DFT results

1. KIn5S8 (space group C2/m, No. 12): r²SCAN second-order elastic constant C11 91.0 GPa, second-order elastic constant C12 32.1 GPa, second-order elastic constant C13 21.5 GPa, second-order elastic constant C22 99.7 GPa, second-order elastic constant C23 20.5 GPa, second-order elastic constant C33 62.4 GPa